Simulation summary

GaTi3VSe8 in R3m by DFT (r2SCAN) -> volume of the conventional unit cell (hexagonal axes) 853.3 Å³, number of formula units Z 3